SrCaAl4O8 in Pm; PBE0; unit cell volume (14 atoms) 149.9 Å³; volume per atom 10.71 Å³
Th$_{2}$InH$_{4}$ in I4/mcm, tetragonal; r2SCAN+SOC; unit cell volume (28 atoms) 396.1 Å³; volume per atom 14.15 Å³
BaZnO$_{2}$ in P4/nmm, tetragonal; DFT-r2SCAN; conventional cell volume (Z = 2) 121.1 Å³; volume per atom 15.14 Å³
BaZrF$_{6}$ in Cmme, orthorhombic; PET-MAD-S 1.6 (machine-learned potential); volume of the unit cell (32 atoms) 478.8 Å³
La2FeS4 in P-1; HSE06+D3; unit cell volume 329.3 Å³; number of formula units Z 2
SrGeTeS$_{6}$ in P-31m, trigonal; PET-OMAD-S (machine-learned potential); volume of the unit cell (18 atoms) 438.0 Å³
MgZnS$_{2}$ in Pmn2$_{1}$, orthorhombic; DFT-HSE06; conventional cell volume 170.5 Å³; number of formula units Z 2
Al$_{3}$B$_{5}$N$_{8}$ in Cm, monoclinic; PET-OMat-S (machine-learned potential); unit-cell volume (Z = 2) 245.0 Å³; volume per atom 7.658 Å³
Hf$_{3}$AlC in Cmcm, orthorhombic; DFT-r2SCAN; volume of the unit cell (20 atoms) 345.8 Å³
ordered In$_{0.5}$Sc$_{0.5}$N in P3m1, trigonal; SevenNet-l3i5 (machine-learned potential); conventional cell volume (16 atoms) 230.5 Å³
Mg$_{2}$HfZrRh$_{2}$Ga$_{2}$ in P-4m2, tetragonal; DFT-PBEsol; conventional cell volume 132.5 Å³; number of formula units Z 1
zinc-blende CdS; DFT-r2SCAN; volume of the unit cell 202.8 Å³; number of atoms in the cell 8; volume per atom 25.35 Å³
Ba₂FeMoO₆ (barium iron molybdenum oxide) in No. 139; r2SCAN+U; unit cell volume (Z = 2) 270.2 Å³
Ag$_{3}$NbSeTe$_{3}$ in Ima2, orthorhombic; DFT-HSE06; volume of the unit cell (Z = 4) 1062 Å³; volume per atom 33.19 Å³
LaFe$_{2}$Al$_{10}$ in Cmcm, orthorhombic; DFT-PBE; unit cell volume 836.2 Å³; number of atoms in the cell 52
Na$_{2}$Ti$_{6}$O$_{13}$ in C2/m, monoclinic; vdW-DF-cx; unit cell volume 511.6 Å³; number of formula units Z 2; volume per atom 12.18 Å³
Fe$_{2}$SeTe in P-6m2, hexagonal; PET-OMat-S (machine-learned potential); unit cell volume 72.23 Å³; number of formula units Z 1
SrPdAg$_{4}$ in P-6m2, hexagonal; optB86b-vdW; cell volume 123.8 Å³; number of atoms in the cell 6
W3B2 in P4/mbm; DFT-r2SCAN; unit cell volume (10 atoms) 114.8 Å³
ZrWO$_{5}$ in Pmn2$_{1}$, orthorhombic; DFT (LDA); volume of the conventional unit cell 196.8 Å³; number of formula units Z 2
YBi$_{2}$Cu$_{2}$O$_{4}$ in I4/mmm, tetragonal; r2SCAN+rVV10; volume of the unit cell 292.1 Å³; number of formula units Z 2
chalcopyrite AgGaS$_{2}$; DFT-r2SCAN; volume of the conventional unit cell 343.8 Å³; number of atoms in the cell 16; volume per atom 21.49 Å³
MoSiC2 in R3m; PET-MAD-S 1.6 (machine-learned potential); unit-cell volume (hexagonal axes) 138.1 Å³; number of atoms in the cell 12; volume per atom 11.51 Å³
Ca2TiMnO6 in Fm-3m; DFT-PBEsol (remark: not the ground state); volume of the unit cell 430.1 Å³; number of atoms in the cell 40; volume per atom 10.75 Å³